Simulation summary

Compound	Space group	System	Functional	Remark	E_f [eV/atom]	experiment
HgKIBr2	P2_1/m, monoclinic	-	r2SCAN+rVV10	-	-1.03	-
RuO2	P42/mnm	-	PET-OMat (a learned potential that was trained on PBE), at its own relaxed structure and not DFT's	-	-1.05	formation enthalpy = -72 kcal/mol (298 K)
MnSeS	P3m1, trigonal	3 + 3 superlattice	r2SCAN+rVV10	-	-0.76	-
C12H15N3O	P-1, triclinic	-	r2SCAN+rVV10	-	-0.13	-
CdLuCsSe3	Cmcm, orthorhombic	-	SCAN	-	-1.50	-
AlMoO4	Cmmm, orthorhombic	-	r2SCAN+rVV10	doubtful: it includes the strain energy of another functional's geometry	-2.68	-
C6H8N4O2	P2_1/c, monoclinic	-	r2SCAN+rVV10	-	-0.30	-
Ti4NO	I41md	-	PBEsol	-	-1.70	-